{"formula": "potassium trihydrogen selenite", "sg": "Pbcn", "xc": "optB86b-vdW", "volume of the unit cell (Z = 4) [Å³]": 621.1}
{"formula": "V2CuS4", "sg": "Fd-3m", "xc": "r2SCAN+rVV10", "cell volume (Z = 8) [Å³]": 947.5, "volume per atom [Å³]": 16.92}
{"formula": "GaCuBr4", "sg": "I-4", "xc": "PET-OMAD-S+D3(BJ) (machine-learned potential)", "unit cell volume [Å³]": 309.5, "number of formula units Z": 2}
{"formula": "H4NI", "sg": "P4/nmm", "xc": "PBEsol+D3(BJ)", "unit cell volume (12 atoms) [Å³]": 149.5}